Simulation summary

* orthorhombic PdK$_2$Se$_2$ (Immm): r²SCAN+rVV10 constant-volume heat capacity (Cv, 50 K) 50.5 J/(mol K), constant-volume heat capacity (Cv, 100 K) 92.5 J/(mol K), constant-volume heat capacity (Cv, 200 K) 115.0 J/(mol K), constant-volume heat capacity (Cv, 298 K) 120.0 J/(mol K), constant-volume heat capacity (Cv, 600 K) 123.5 J/(mol K), constant-volume heat capacity (Cv, 1000 K) 124.5 J/(mol K)
* hexagonal Ba$_3$BO$_3$As (P6$_3$/mmc): r²SCAN constant-volume heat capacity (Cv, 50 K) 64.0 J/(mol K), constant-volume heat capacity (Cv, 100 K) 110.4 J/(mol K), constant-volume heat capacity (Cv, 200 K) 144.0 J/(mol K), constant-volume heat capacity (Cv, 298 K) 160.0 J/(mol K), constant-volume heat capacity (Cv, 600 K) 183.2 J/(mol K), constant-volume heat capacity (Cv, 1000 K) 192.8 J/(mol K)
* rhombohedral NiAgF$_3$ (R-3c): r²SCAN+U constant-volume heat capacity (Cv, 50 K) 32.0 J/(mol K), constant-volume heat capacity (Cv, 100 K) 64.5 J/(mol K), constant-volume heat capacity (Cv, 200 K) 98.0 J/(mol K), constant-volume heat capacity (Cv, 298 K) 110.5 J/(mol K), constant-volume heat capacity (Cv, 600 K) 121.0 J/(mol K), constant-volume heat capacity (Cv, 1000 K) 123.5 J/(mol K)
* La4MnOSe6 (P63mc): r²SCAN constant-volume heat capacity (Cv, 50 K) 122 J/(mol K), constant-volume heat capacity (Cv, 100 K) 218 J/(mol K), constant-volume heat capacity (Cv, 200 K) 272 J/(mol K), constant-volume heat capacity (Cv, 298 K) 286 J/(mol K), constant-volume heat capacity (Cv, 600 K) 296 J/(mol K), constant-volume heat capacity (Cv, 1000 K) 298 J/(mol K)
* monoclinic NbSr$_2$N$_3$ (C2/c): r²SCAN constant-volume heat capacity (Cv, 50 K) 28.8 J/(mol K), constant-volume heat capacity (Cv, 100 K) 66.0 J/(mol K), constant-volume heat capacity (Cv, 200 K) 103.8 J/(mol K), constant-volume heat capacity (Cv, 298 K) 121.2 J/(mol K), constant-volume heat capacity (Cv, 600 K) 140.4 J/(mol K), constant-volume heat capacity (Cv, 1000 K) 145.8 J/(mol K)
* cubic cesium hexabromostannate (Cs2SnBr6): r²SCAN+rVV10 constant-volume heat capacity (Cv, 50 K) 133.2 J/(mol K), constant-volume heat capacity (Cv, 100 K) 188.1 J/(mol K), constant-volume heat capacity (Cv, 200 K) 213.3 J/(mol K), constant-volume heat capacity (Cv, 298 K) 219.6 J/(mol K), constant-volume heat capacity (Cv, 600 K) 223.2 J/(mol K), constant-volume heat capacity (Cv, 1000 K) 224.1 J/(mol K)
* kröhnkite-type Na$_2$Cd(SeO$_4$)$_2$·2H$_2$O: r²SCAN constant-volume heat capacity (Cv, 50 K) 78 J/(mol K), constant-volume heat capacity (Cv, 100 K) 158 J/(mol K), constant-volume heat capacity (Cv, 200 K) 255 J/(mol K), constant-volume heat capacity (Cv, 298 K) 310 J/(mol K), constant-volume heat capacity (Cv, 600 K) 390 J/(mol K), constant-volume heat capacity (Cv, 1000 K) 426 J/(mol K)
* orthorhombic HoSeO$_3$Cl (Pnma): r²SCAN constant-volume heat capacity (Cv, 50 K) 34.8 J/(mol K), constant-volume heat capacity (Cv, 100 K) 69.0 J/(mol K), constant-volume heat capacity (Cv, 200 K) 103.2 J/(mol K), constant-volume heat capacity (Cv, 298 K) 120.6 J/(mol K), constant-volume heat capacity (Cv, 600 K) 139.8 J/(mol K), constant-volume heat capacity (Cv, 1000 K) 145.8 J/(mol K)
* monoclinic Tl$_2$B$_2$Se$_7$ (C2/c): r²SCAN+rVV10 constant-volume heat capacity (Cv, 50 K) 112 J/(mol K), constant-volume heat capacity (Cv, 100 K) 172 J/(mol K), constant-volume heat capacity (Cv, 200 K) 219 J/(mol K), constant-volume heat capacity (Cv, 298 K) 242 J/(mol K), constant-volume heat capacity (Cv, 600 K) 264 J/(mol K), constant-volume heat capacity (Cv, 1000 K) 271 J/(mol K)
* cubic BeCd$_3$Se$_4$ (P-43m): r²SCAN+rVV10 constant-volume heat capacity (Cv, 50 K) 74.4 J/(mol K), constant-volume heat capacity (Cv, 100 K) 130.4 J/(mol K), constant-volume heat capacity (Cv, 200 K) 172.8 J/(mol K), constant-volume heat capacity (Cv, 298 K) 185.6 J/(mol K), constant-volume heat capacity (Cv, 600 K) 196.0 J/(mol K), constant-volume heat capacity (Cv, 1000 K) 198.4 J/(mol K)
* tetragonal ZnHgS$_2$ (I-42d): r²SCAN constant-volume heat capacity (Cv, 50 K) 34.4 J/(mol K), constant-volume heat capacity (Cv, 100 K) 59.2 J/(mol K), constant-volume heat capacity (Cv, 200 K) 84.0 J/(mol K), constant-volume heat capacity (Cv, 298 K) 92.0 J/(mol K), constant-volume heat capacity (Cv, 600 K) 97.6 J/(mol K), constant-volume heat capacity (Cv, 1000 K) 99.2 J/(mol K)
* monoclinic CsSiP$_2$O$_7$F (P2$_1$): r²SCAN constant-volume heat capacity (Cv, 50 K) 37 J/(mol K), constant-volume heat capacity (Cv, 100 K) 76 J/(mol K), constant-volume heat capacity (Cv, 200 K) 143 J/(mol K), constant-volume heat capacity (Cv, 298 K) 188 J/(mol K), constant-volume heat capacity (Cv, 600 K) 256 J/(mol K), constant-volume heat capacity (Cv, 1000 K) 281 J/(mol K)